C$_{20}$H$_{26}$Cl$_{6}$N$_{6}$O$_{4}$Pu [P$\bar{1}$] | r²SCAN shifted to the HSE06 gap + SOC | refractive index at 589 nm for light polarized at 15° to a: 1.60 | refractive index for 589 nm light polarised at an angle of 34° to the b-axis: 1.78 | n(589 nm) at 50° from c: 1.95
BiLaO$_{3}$ [P2$_{1}$/m] | DFT-r2SCAN | effective mass of electrons: 1.80 m₀
Cr3TeO8 [P63mc] | r²SCAN+U | energy above the ground-state hull: 111 meV atom⁻¹ | crystal density: 5.05 g/cc | formation energy per atom including spin-orbit coupling: -1.832 eV atom⁻¹
BiInIr$_{2}$Nb$_{2}$ [I$\bar{4}$2d] | DFT-r2SCAN | magnitude of the In quadrupole coupling constant: 18.5 MHz | highest zero-field quadrupole resonance frequency of the In nuclei: 3.08 MHz | electric field gradient V$_{zz}$ at Bi: 3.71 ×10²¹ V/m² | EFG asymmetry parameter η at the Bi site: 0.00 | magnitude of the Bi quadrupole coupling constant: 37.9 MHz | highest zero-field quadrupole resonance frequency of the Bi nuclei: 6.31 MHz